{"compound": "Zr₃Si₂/Ge(110) Schottky junction", "method": "r2SCAN with HSE06 band edges", "φ_Bn [eV]": 0.575, "φ_Bp [eV]": 0.0777}
{"compound": "orthorhombic RbO(011) on hexagonal BN(0001)", "method": "r2SCAN+rVV10", "work of separation W_sep [J/m^2]": 0.24, "shortest nearest-neighbour distance across the interface [angstrom]": 3.24, "interfacial dipole [eV]": -0.12}
{"compound": "Y₃Rh₄In", "space_group": "R3̄m", "method": "r²SCAN", "ε_2^inter(0.5 eV)": 91, "ε_2^inter(0.75 eV)": 48, "ε_2^inter(1 eV)": 36, "ε_2^inter(1.25 eV)": 24, "ε_2^inter(1.5 eV)": 16, "ε_2^inter(2 eV)": 11}
{"compound": "CSi3", "space_group": "P-6m2", "method": "r²SCAN", "lowest zone-center optical phonon frequency (negative if imaginary) [1/cm]": 92.62}
{"compound": "TiFe2Cd", "space_group": "P4/mmm", "method": "WC", "remark": "doubtful", "net magnetization [Bohr magnetons per atom]": 0.7}
{"compound": "potassium tetrabromoplatinate", "space_group": "P4/mmm", "system": "hole-type charge carriers", "method": "HSE06 with spin–orbit coupling", "highest power factor normalised by the relaxation time at 300 K [×10¹⁰ W/(m K² s)]": 5.8, "highest power factor normalised by the relaxation time at 600 K [×10¹⁰ W/(m K² s)]": 11, "highest power factor normalised by the relaxation time at 900 K [×10¹⁰ W/(m K² s)]": 12}
{"compound": "GaAs/In₀.₀₆₂₅Al₀.₂₅Ga₀.₆₈₇₅As heterostructure, strained to GaAs (001)", "method": "HSE06 with spin–orbit coupling", "CBO (In₀.₀₆₂₅Al₀.₂₅Ga₀.₆₈₇₅As − GaAs) [eV]": 0.134, "VBO (GaAs − In₀.₀₆₂₅Al₀.₂₅Ga₀.₆₈₇₅As) [eV]": 0.109, "calculated energy gap of GaAs [eV]": 1.304, "calculated energy gap of In₀.₀₆₂₅Al₀.₂₅Ga₀.₆₈₇₅As [eV]": 1.548}
{"compound": "C12A7", "space_group": "I4̄", "method": "RPBE", "highest Γ-point phonon frequency including LO-TO splitting [1/cm]": 873}